First-principles data

barium lanthanum telluride (BaLa2Te4) [P2/m] by r2SCAN -> clamped-ion permittivity ε∞ computed with the r2SCAN functional 6.23